DFT results

r²SCAN+rVV10 run on orthorhombic BaSrZn4 (Immm, No. 71) finished: unit cell volume = 312.7 Å³, number of formula units Z = 2, volume per atom = 26.06 Å³
r2SCAN run on rhombohedral GaInO6ScTi (R3, No. 146) finished: unit cell volume (hexagonal axes, Z = 3) = 336.6 Å³
r2SCAN run on rhombohedral S2SeTe2Zn5 (R3m, No. 160) finished: unit cell volume (hexagonal axes) = 710.8 Å³, number of atoms in the cell = 30, volume per atom = 23.69 Å³
PET-OMAD-S (machine-learned potential) run on ScAg2 (I4/mmm) finished: unit cell volume (Z = 2) = 107.9 Å³
r2SCAN run on tetragonal B4Li5Rh6 (P4/mmm, No. 123) finished: unit cell volume (15 atoms) = 170.7 Å³
PBEsol run on monoclinic Si7Sn5 (Cm, No. 8) finished: unit cell volume = 651.4 Å³, number of atoms in the cell = 24
r2SCAN run on monoclinic BiCo2K3O6 (C2/m, No. 12) (remark: not the ground state) finished: unit cell volume (Z = 2) = 325.3 Å³
r2SCAN run on K8Bi3Ta5O24 (Pm-3m) finished: unit cell volume = 531.2 Å³, number of atoms in the cell = 40, volume per atom = 13.28 Å³
r²SCAN-L run on monoclinic Au2HgSSe3Si (Cm, No. 8) finished: unit cell volume (Z = 2) = 413.1 Å³, volume per atom = 25.82 Å³
PET-OMat-S (machine-learned potential) run on Fe6CoPd5 (Immm) finished: unit cell volume (Z = 2) = 321.7 Å³
PBEsol run on orthorhombic Al3MoTi2 (Cmmm, No. 65) finished: unit cell volume (Z = 2) = 184.6 Å³, volume per atom = 15.39 Å³
r²SCAN+D4 run on orthorhombic CaCdSi (Cmcm, No. 63) finished: unit cell volume (Z = 4) = 278.3 Å³
PBEsol run on Cd2Zn3O5 (R3m) finished: unit cell volume (hexagonal axes, 30 atoms) = 400.4 Å³
PET-OMat-S+D3(BJ) (machine-learned potential) run on monoclinic Cd3PbSe4 (Cm, No. 8) finished: unit cell volume (16 atoms) = 460.4 Å³, volume per atom = 28.77 Å³
r2SCAN run on hexagonal MoNRe2 (P-6m2, No. 187) finished: unit cell volume = 99.68 Å³, number of atoms in the cell = 8
r2SCAN run on trigonal Cd2Hg3Se8Zn3 (P3m1, No. 156) finished: unit cell volume (16 atoms) = 427.6 Å³, volume per atom = 26.72 Å³